formula, symmetry, case, theory, remark, result
Ti-Co-Al compound Ti5Co4Al, P4/mmm, -2% (110) biaxial strain, PET-OMat-S (machine-learned potential), -, volume per atom 13.6 Å^3/atom
In0.631Ga0.369P, F-43m, random alloy, r2SCAN+rVV10, -, E_form -0.39 eV/atom
Rb2GeBr2F4, I4/mmm, -, HSE06, -, theoretical min. direct gap 4.84 eV
RhSb2 (rhodium antimonide), Pnnm, -, r²SCAN, -, ε1 at 633 nm 16; imaginary part of the dielectric function at 633 nm 14
K4Ni3O6, P1, -, r2SCAN+U shifted to the HSE06 gap, -, theoretical absorption onset relative to the band gap 0.05 eV; threshold energy for direct absorption of 10 per micrometer 2.43 eV; 589 nm absorption coefficient due to k-conserving transitions 0.00 per μm; ideal PCE at 0.5 μm absorber thickness (direct transitions only) 14.7 %
Rb3InNp2S6 (rubidium indium neptunium sulfide), C2/m, -, r2SCAN+rVV10 shifted to the HSE06 gap, -, theoretical absorption onset relative to the band gap 0.17 eV; threshold energy for direct absorption of 10 per micrometer 1.31 eV; ideal PCE at 0.5 μm absorber thickness (direct transitions only) 26.4 %
Ca-Ag-Ga compound CaAgGa2, Pnma, -, r²SCAN, -, Ca-site Vzz 0.72 ×10²¹ V/m²; EFG asymmetry (Ca) 0.93; magnitude of e²qQ/h at the Ca site 0.709 MHz; highest-frequency Ca NQR line 0.138 MHz; Ag-site Vzz 3.96 ×10²¹ V/m²; EFG asymmetry (Ag) 0.24
FrCuBr2 (francium copper bromide), P42/m, -, HSE06, -, theoretical bandgap energy 3.31 eV
NpP2BrO8, P-1, -, r²SCAN, -, modulus of the Np atomic spin moment with SO coupling 1.69 Bohr magnetons; net μ_spin (SOC) 1.87 μB per formula unit
Cu2CdSnSe3S, Cm, -, HSE06, -, theoretical min. direct gap 0.74 eV; theoretical Eg (with SOC) 0.68 eV
Mn7(PO4)6, P-1, -, r2SCAN+U, the magnetic order is undecided, magnetic moment 0.57 μ_B/atom
hexagonal Pr (0001)/cubic CaO (100) interface, -, -, r2SCAN+rVV10, -, shortest nearest-neighbour distance across the interface 2.57 Å; interface dipole barrier 2.35 eV
CaLa2As3 (calcium lanthanum arsenide), P-3m1, -, r2SCAN+rVV10, -, "absorption cross section per particle volume (C_abs/V) for a small sphere immersed in water, 400 to 700 nm 14 μm²/μm³; absorption cross section per particle volume (C_abs/V) for a small sphere immersed in water, 700 to 1350 nm 14 μm²/μm³"
GaN with an a-P0.7Al0.3O1.89N0.21 overlayer, -, -, r2SCAN with hybrid band edges, a learned potential made the glass, VBO (barrier for holes) 1.179 eV
RbNiPaTe3 (rubidium nickel protactinium telluride), P21/m, -, HSE06, -, theoretical bandgap energy 0.77 eV
YTaGe, P4/nmm, -, HSE06, -, elastic modulus C44 70.90 GPa; Poisson's ratio from the Hill-averaged bulk and shear moduli 0.294